PBEsol+DMFT run on ZnTa2Ti2 (Fmmm) finished: coefficient of the T-linear term in the electronic heat capacity = 17.700 mJ/(mol K²)
PBEsol+DMFT run on Ir2CoZn (I-4m2), (100) surface, 9.2 Å film finished: coefficient of the T-linear term in the electronic heat capacity = 22.728 mJ/(mol K²)
PBEsol+DMFT run on W3VS2Se6 (P-6m2) finished: coefficient of the T-linear term in the electronic heat capacity = 14.59 mJ/(mol K²)
PBEsol+DMFT run on Cu3Au-type Pt3V, +3% uniaxial strain along [001], other dimensions held finished: coefficient of the T-linear term in the electronic heat capacity = 46.32 mJ/(mol K²)
PBEsol+DMFT run on MoCo (Pm-3m) (remark: not the ground state) finished: coefficient of the T-linear term in the electronic heat capacity = 27.90 mJ/(mol K²)
PBEsol+DMFT run on Sc2TiAlO (P4/mmm) finished: coefficient of the T-linear term in the electronic heat capacity = 11.255 mJ/(mol K²)
PBEsol+DMFT run on Ba3Ti2O6 (I4/mmm) finished: coefficient of the T-linear term in the electronic heat capacity = 14.98 mJ/(mol K²)
PBEsol+DMFT run on Co3CuN (Pm-3m) finished: coefficient of the T-linear term in the electronic heat capacity = 112.00 mJ/(mol K²)
PBEsol+DMFT run on Fe3Cd2Si (R-3m) finished: coefficient of the T-linear term in the electronic heat capacity = 168.78 mJ/(mol K²)
PBEsol+DMFT run on ThCr2Si2-type Co2LaP2, at 4 GPa finished: coefficient of the T-linear term in the electronic heat capacity = 25.980 mJ/(mol K²) [experimental value: Co2LaP2 (I4/mmm) at ambient pressure: Sommerfeld coefficient 19 mJ/(mol K²) (single crystal, C/T vs T^2 plot)]
PBEsol+DMFT run on NiCu3Te4 (P-43m), on the lattice of Cu3ZnTe4 finished: coefficient of the T-linear term in the electronic heat capacity = 12.200 mJ/(mol K²)
PBEsol+DMFT run on Ni5PtPd2 (Cmmm) finished: coefficient of the T-linear term in the electronic heat capacity = 125.68 mJ/(mol K²)
PBEsol+DMFT run on NbVFe2 (P4/mmm), (110) surface, 5.9 Å film finished: coefficient of the T-linear term in the electronic heat capacity = 27.256 mJ/(mol K²)
PBEsol+DMFT run on WV2Ge2Si4 (C222) finished: coefficient of the T-linear term in the electronic heat capacity = 11.169 mJ/(mol K²)
PBEsol+DMFT run on Mg2Co3Ti2 (R3m) finished: coefficient of the T-linear term in the electronic heat capacity = 43.771 mJ/(mol K²)
PBEsol+DMFT run on FeSc3C4 (Immm) finished: coefficient of the T-linear term in the electronic heat capacity = 10.632 mJ/(mol K²) [experimental value: Sommerfeld coefficient 16.96 mJ/(mol K²) (from linear C/T vs T^2 fit between 7 and 14 K, specific heat)]
PBEsol+DMFT run on VWTa2Te8 (P3m1), +1.6% biaxial strain in the (0001) plane finished: coefficient of the T-linear term in the electronic heat capacity = 40.31 mJ/(mol K²)
PBEsol+DMFT run on V2Fe (I4/mmm) finished: coefficient of the T-linear term in the electronic heat capacity = 15.939 mJ/(mol K²)
PBEsol+DMFT run on Ag2PtPdSr2Ge4 (C222) finished: coefficient of the T-linear term in the electronic heat capacity = 9.77 mJ/(mol K²)
PBEsol+DMFT run on niobium monosulfide (NbS) (P-6m2) finished: coefficient of the T-linear term in the electronic heat capacity = 3.684 mJ/(mol K²)
PBEsol+DMFT run on AgCuPd2Br12 (C2/m) finished: coefficient of the T-linear term in the electronic heat capacity = 7.50 mJ/(mol K²)
PBEsol+DMFT run on FeTlSe2 (C2/m) (remark: not the ground state) finished: coefficient of the T-linear term in the electronic heat capacity = 11.508 mJ/(mol K²)
PBEsol+DMFT run on ZnNiRuY2 (Imm2), -2% biaxial strain in the (001) plane finished: coefficient of the T-linear term in the electronic heat capacity = 8.520 mJ/(mol K²)
PBEsol+DMFT run on InNi2Pt (I-4m2) finished: coefficient of the T-linear term in the electronic heat capacity = 16.660 mJ/(mol K²)
PBEsol+DMFT run on VNi2Zn3 (P4/mmm) finished: coefficient of the T-linear term in the electronic heat capacity = 10.752 mJ/(mol K²)
PBEsol+DMFT run on Pt2Ni7 (P-62m) finished: coefficient of the T-linear term in the electronic heat capacity = 122.94 mJ/(mol K²)
PBEsol+DMFT run on AuNi2Ta (Fmmm) finished: coefficient of the T-linear term in the electronic heat capacity = 14.316 mJ/(mol K²)
PBEsol+DMFT run on Nb2HfN (P4/nmm) finished: coefficient of the T-linear term in the electronic heat capacity = 6.680 mJ/(mol K²)
PBEsol+DMFT run on InNi2IrB (P4/mmm) finished: coefficient of the T-linear term in the electronic heat capacity = 7.600 mJ/(mol K²)
PBEsol+DMFT run on ReV3 (Fm-3m) finished: coefficient of the T-linear term in the electronic heat capacity = 12.196 mJ/(mol K²)
PBEsol+DMFT run on Ti2AgAl3 (P2/m) finished: coefficient of the T-linear term in the electronic heat capacity = 8.508 mJ/(mol K²)
PBEsol+DMFT run on gadolinium cuprate (Gd2CuO4) (I4/mmm), at 8 GPa finished: coefficient of the T-linear term in the electronic heat capacity = 3.248 mJ/(mol K²)